DFT-HSE06 gives InAlCdSe$_4$ in I$\bar{4}$ (remark: doubtful: it includes the strain energy of another functional's geometry) a formation energy referenced to the I$\bar{4}$ phases of CdAl$_2$Se$_4$ and CdIn$_2$Se$_4$ of 0.855 meV per atom.